Calculated properties

When PrCo2B2 in I4/mmm, No. 139 is calculated with DFT-r2SCAN, the plasma energy (a) is 3.8 eV and the plasma energy (c) is 4.5 eV.

When electrons in CsCuS4 in P212121 is calculated with r2SCAN+SOC, the Seebeck coefficient at 600 K (doping 1e+18 per cm³) is -785 μV/K, the Seebeck coefficient at 600 K (doping 1e+19 per cm³) is -587 μV/K, the Seebeck coefficient at 600 K (doping 1e+20 per cm³) is -388 μV/K and the Seebeck coefficient at 600 K (doping 1e+21 per cm³) is -184 μV/K.